Q: What does HSE06 give for C4H6Cl2CuN2O2 [Pc]?
A: The calculated least direct gap is 3.54 eV.

Task: estimate the PET-OMat-S (machine-learned potential) result for K2RbTlI4 [P2/m].
Answer: lowest optical phonon at the zone centre (negative if imaginary) 23.97 cm⁻¹

Task: estimate the r²SCAN+U+rVV10 result for MnTeF2 [R-3m].
Answer: permittivity at 633 nm (ε1) -2.8 and permittivity at 633 nm (ε2) 0.67

Q: What does rev-vdW-DF2 give for TaNb3S5Te3 [P3m1]?
A: The energy of formation is -0.9 eV/atom.

Task: estimate the r2SCAN result for BeSiAsP [Cc].
Answer: rms displacement along one axis at 0 K (Be) 0.066 Å, rms displacement along one axis at 0 K (Si) 0.046 Å, rms displacement along one axis at 0 K (As) 0.038 Å and rms displacement along one axis at 0 K (P) 0.046 Å

Task: estimate the HSE06 with spin–orbit coupling result for electron transport in BaZnBi2 [I4/mmm].
Answer: Seebeck coefficient at 600 K (doping 1e+18 per cm³) 17 μV/K, Seebeck coefficient at 600 K (doping 1e+19 per cm³) 15 μV/K, Seebeck coefficient at 600 K (doping 1e+20 per cm³) -1 μV/K and Seebeck coefficient at 600 K (doping 1e+21 per cm³) -73 μV/K

Task: estimate the HSE06 with spin–orbit coupling result for electron transport in Ba3SrTa2O9 [P-3m1].
Answer: Seebeck coefficient at 600 K (doping 1e+18 per cm³) -683 μV/K, Seebeck coefficient at 600 K (doping 1e+19 per cm³) -486 μV/K, Seebeck coefficient at 600 K (doping 1e+20 per cm³) -298 μV/K and Seebeck coefficient at 600 K (doping 1e+21 per cm³) -134 μV/K

Task: estimate the r2SCAN result for La2Th [I4/mmm].
Answer: field gradient Vzz (La) -4.94 ×10²¹ V/m², field gradient's asymmetry (La) 0.00, quadrupole coupling size (La) 24.6 MHz, highest NQR line (La) 5.27 MHz, field gradient Vzz (Th) 16.0 ×10²¹ V/m² and field gradient's asymmetry (Th) 0.00

Measurements on Li8ZrO6 (R-3) find a density of 2.99 g/cm³.
Q: What does r2SCAN give for Li8ZrO6 [R-3]?
A: The energy above hull is 0.0 meV/atom, the cohesive energy is 4.74 eV/atom and the density is 3.04 g/cm³.

Task: estimate the r2SCAN result for Ta2RhPt6 [C2/m].
Answer: reflectance (450 nm) 55 %, reflectance (550 nm) 57 %, reflectance (633 nm) 58 % and reflectance (650 nm) 59 %

Task: estimate the r²SCAN+rVV10 result for hexagonal YB2(11-20) on tetragonal BiOF(001).
Answer: shortest distance across 2.19 Å

Experiment gives CaZrO3 (Pnma) a = 4.02 Å (perovskite, pseudocubic cell, on the paper's own axes).
Task: estimate the BEEF-vdW result for orthorhombic CaZrO3 [Pnma].
Answer: lattice constant a 5.814 Å, lattice constant b 8.093 Å and lattice constant c 5.639 Å

Task: estimate the r2SCAN result for Nb5Rh4Ir [P4/mmm].
Answer: states at the Fermi level per eV per atom of its element (Nb 4d) 0.96, states at the Fermi level per eV per atom of its element (Rh 4d) 0.43 and states at the Fermi level per eV per atom of its element (Ir 5d) 0.39

Q: What does r2SCAN give for Ca2AlTiSi2O9F [P1] (remark: signs depend on the cell's orientation)?
A: The piezoelectric stress coefficient (e11) is -0.01 C/m², the piezoelectric stress coefficient (e12) is 0.02 C/m², the piezoelectric stress coefficient (e13) is 0.07 C/m², the piezoelectric stress coefficient (e14) is -0.03 C/m², the piezoelectric stress coefficient (e15) is -0.04 C/m² and the piezoelectric stress coefficient (e16) is 0.06 C/m².

Task: estimate the r2SCAN result for Sr2Cu4ZnSi3 [P-4m2].
Answer: elastic constant (C11) 164 GPa, elastic constant (C12) 24.6 GPa, elastic constant (C13) 66.1 GPa, elastic constant (C33) 128 GPa, elastic constant (C44) 55.4 GPa and elastic constant (C66) 33.2 GPa

Task: estimate the r²SCAN+rVV10 result for F-43m BeS(100) on Fm-3m TbN(100).
Answer: work of separation 2.00 J/m², shortest distance across 1.62 Å and interface dipole 2.13 eV

Q: What does r2SCAN give for Cu2HgSiSeTe3 [Cm] (-3.6% uniaxial strain along [100])?
A: The lowest optical phonon at the zone centre (negative if imaginary) is 35.35 cm⁻¹.

Q: What does RPBE give for Tl2CeP2S7 [P21/c] (remark: it relaxed far from the starting structure)?
A: The spin moment of Ce is 0.98 μB.

Task: estimate the r2SCAN result for C on O's site next to W on Hf's site in monoclinic HfO2 [P21/c] (remark: C_O–W_Hf(+5) has rearranged away from the named sites; the host may rearrange around C_O–W_Hf(+4); C_O–W_Hf can rearrange into a lower defect).
Answer: transition level above valence band (+5/+4) 1.29 eV

Task: estimate the r2SCAN result for Ba3Si23 [Pm-3n].
Answer: states at the Fermi level 0.45 per eV per atom

Q: What does CAM-B3LYP give for LiSrAs [P-6m2]?
A: The calculated smallest direct gap is 4.168 eV.

Q: What does r²SCAN+U shifted to the HSE06 gap give for KFeGaF6 [C2/c]?
A: The onset of direct absorption at 1 per μm is 7.24 eV, the calculated onset above band gap is 3.55 eV, the onset of direct absorption at 10 per μm is 8.18 eV, the direct absorption at 589 nm is 0.00 per μm and the efficiency of an ideal solar cell 0.5 μm thick by direct absorption is 0.0 %.

Task: estimate the r²SCAN+rVV10 with HSE06 band edges result for R-3m YOF(0001) on R3m MoS2(0001).
Answer: valence offset (film less substrate) -1.98 eV and conduction offset (film less substrate) 3.27 eV

Q: What does r2SCAN give for La3Pt4Al4 [Immm]?
A: The field gradient Vzz (Al) is 1.27 ×10²¹ V/m², the field gradient's asymmetry (Al) is 0.51, the quadrupole coupling size (Al) is 4.48 MHz and the highest NQR line (Al) is 1.29 MHz.